Computed values

| Crystal | Symmetry | Case | Theory | Magnetic moment [μB/atom] |
|---|---|---|---|---|
| RbCrSe2O8 | P-3 | - | HSE06 | 0.25 |
| MoInO4 | P21/c | (001) surface, 3.6 Å film | r2SCAN | 0.17 |
| Li₂Tl₂GeTe₄ | Fmm2, #42 | - | HSEsol | 0.00 |
| NaFeO₃ | R-3, #148 | - | r2SCANh | 0.00 |